Calculations on Ho₄Co₃Ga₁₆ in P4/mmm, no. 123 with r2SCAN meta-GGA yield a wavelength of the reflectance dip of 570 nm and a reflectance R(λ_dip) of 57 %. With r2SCAN meta-GGA, we obtain for Mg₃Ag₃Zn₂Ga in P-62m, no. 189 a wavelength of the reflectance dip of 620 nm and a reflectance R(λ_dip) of 67 %. With r2SCAN meta-GGA, we obtain for ordered Hf₀.₅Zr₀.₅Fe₂ in F-43m, no. 216 a wavelength of the reflectance dip of 390 nm and a reflectance R(λ_dip) of 48 %. With r2SCAN meta-GGA, we obtain for CrFeRu₂ in P4/mmm, no. 123 a wavelength of the reflectance dip of 670 nm and a reflectance R(λ_dip) of 64 %.